DFT results

According to r²SCAN with spin–orbit coupling, CB electrons in MgS (No. 160) has an absolute Seebeck coefficient S(T = 600 K) at doping level N = 1e+18 cm⁻³ of -421 μV K⁻¹, an absolute Seebeck coefficient S(T = 600 K) at doping level N = 1e+19 cm⁻³ of -229 μV K⁻¹ and an absolute Seebeck coefficient S(T = 600 K) at doping level N = 1e+20 cm⁻³ of -79 μV K⁻¹.
According to r²SCAN with spin–orbit coupling, hole-type charge carriers in Sr3GeO (No. 62) (remark: The undoped crystal's own electrons and holes change the coefficient by 10 μV/K or more up to 10¹⁸ per cm³ at 600 K and up to 10¹⁹ at 900 K, and the second set's often at heavier doping and lower temperature too. Those values hang on the gap, and on giving electrons and holes the same relaxation time. r2SCAN usually makes a gap too narrow. HSE06 gives these bands a gap of 0.70 eV) has an absolute Seebeck coefficient S(T = 600 K) at doping level N = 1e+18 cm⁻³ of 495 μV K⁻¹, an absolute Seebeck coefficient S(T = 600 K) at doping level N = 1e+19 cm⁻³ of 324 μV K⁻¹ and an absolute Seebeck coefficient S(T = 600 K) at doping level N = 1e+20 cm⁻³ of 160 μV K⁻¹.